Simulation summary

r²SCAN predicts that Zr2WAl3 [R-3m] has a density of states at the Fermi energy of 0.68 per eV per atom.

HSE06+SOC predicts that holes in As2Se3 [R-3m] has a Seebeck coefficient at 600 K and a carrier concentration of 1e+18 cm⁻³ of 650 uV/K, a Seebeck coefficient at 600 K and a carrier concentration of 1e+19 cm⁻³ of 456 uV/K, a Seebeck coefficient at 600 K and a carrier concentration of 1e+20 cm⁻³ of 263 uV/K and a Seebeck coefficient at 600 K and a carrier concentration of 1e+21 cm⁻³ of 98 uV/K.

PBEsol predicts that TaZnGaMg [I-4m2] has a min. optical phonon freq. at Γ (imag. as negative) of 118.9 cm-1.

r2SCAN, for the best-conducting or the mean polarisation predicts that NaSrCa2Nb4O12 [Pm] has a lowest plasmon energy (best-conducting or mean polarization) of 1.97 eV.

r2SCAN with HSE06 band edges predicts that the point defect Sn_In in AgIn(SO4)2 [C2/m] has a zero-phonon energy for electron capture at a centre of charge 0 of 2.20 eV, a Franck-Condon shift dFC for capture of an electron by a center of charge 0 of 1.58 eV, an avg. phonon energy (e⁻ capture at q = 0) of 61 meV, a lower bound on the electron–phonon coupling strength (Huang–Rhys S) for electron capture at defect charge 0 of 25.8 and a classical activation energy for non-radiative electron capture by a centre of charge 0 of 0.06 eV.

r²SCAN predicts that TiV3Ga2C2 [P3m1] has a ρa(300 K) of 27 μΩ-cm and a c-axis resistivity at 300 K of 53 μΩ-cm.

r2SCAN with HSE06 band edges predicts that Cu on Mg's site in MgSeO3 [Pnma] has a (+/0) thermodynamic transition level above the valence band edge of 0.57 eV, a (+/0) thermodynamic transition level below the conduction band edge of 5.04 eV, a (0/−) thermodynamic transition level above the valence band edge of 2.76 eV and a (0/−) thermodynamic transition level below the conduction band edge of 2.85 eV.

r²SCAN predicts that the point defect Cd_Cu in Sc4AgCu2Zn [R-3m] (substituted fraction x = 1/8) has an a of 4.698 Å, a length of lattice vector c of 23.11 Å, a mean dopant-site bond length (CN = 14) of 3.112 Å and a per-atom volume change ΔV/V0 of 1.615 %.

r²SCAN gives a K18VAs5S24(001) slab [P-4] a specific surface energy of 0.30 J/m².

r2SCAN+rVV10 shifted to the HSE06 gap gives KGeF3 [P2_1/m] a n(0) of 1.59, a high-frequency dielectric constant of 2.51, a n(589 nm) of 1.62, a zero-frequency electronic birefringence Δn(0) of 0.126, a refractive-index anisotropy at 589 nm of 0.159 and an Abbe number of 26.

r²SCAN predicts that Sc3Ta2WC6 [C2/m] has a bulk modulus B of 254 GPa.

PBEsol gives Ti5Cr [P-62m] a V/N of 15.8 Å³/atom.

r²SCAN predicts that CaCu2Se2 [P-3m1] has a min. optical phonon freq. at Γ (imag. as negative) of 50.27 cm-1.

r2SCAN+U gives Ca2MoO4F [C2/m] an average Bader volume of Ca of 11.0 Å^3, an average Bader volume of Mo of 9.7 Å^3, an average Bader volume of O of 12.8 Å^3 and an average Bader volume of F of 12.3 Å^3.

r²SCAN predicts that GdPaRu2 [P4/mmm] has a magnitude of the spin contribution to the gadolinium magnetic moment in the presence of SOC of 7.13 μ_B, a magnitude of the spin contribution to the ruthenium magnetic moment in the presence of SOC of 0.24 μ_B and a net μ_spin (SOC) of 6.97 μB per formula unit.

PET-OMat-S (machine-learned potential) predicts that BaCa2S3 [Immm] has a min. optical phonon freq. at Γ (imag. as negative) of -55.02 cm-1.

r2SCAN with HSE06 band edges gives the point defect V_O in Ba3(BO3)P [P6_3/mmc] (at the allowed chemical potentials that minimize its formation energy) (remark: further charges may be stable) a defect formation energy at mid-gap of 1.17 eV.

HSE06 gives CdPt5Pd2 [I4/mmm] a mean density of states in a window of roughly ±0.2 eV centred on EF of 0.664 states/eV per atom.

PBEsol predicts that WFeCo6 [I4/mmm] (constrained to the WFeIr6 lattice) has a bulk modulus B of 39 GPa.

r²SCAN predicts that KH3Cl4 [R-3c] has a rigidity modulus of 5.8 GPa, a modulus of elasticity in tension of 15.1 GPa, a ν of 0.29, a volumetric mass density of 1.79 g/cc, a bulk modulus under hydrostatic loading of 12.0 GPa and a universal anisotropy of 0.20.

PBEsol gives Ag4TiTeS3 [Cm] a V/N of 22.6 Å³/atom.

r²SCAN predicts that Ti2Mo3Al5 [C2/m] has a formation energy from the elements of -0.34 eV/atom.

r²SCAN gives Si2CGe [P-4m2] (at 7.5 gigapascals) a V/N of 14.3 Å³/atom.

r²SCAN predicts that Ba2Ag3Ga4Sn [P-4m2] has a Vzz at the Ba nucleus of -3.89 ×10²¹ V/m², an asymmetry parameter of the electric field gradient at Ba of 0.85, a Ba quadrupolar coupling magnitude of 22.2 MHz, a max. NQR freq. (Ba) of 12.4 MHz, a Vzz at the Sn nucleus of -10.5 ×10²¹ V/m² and an asymmetry parameter of the electric field gradient at Sn of 0.00.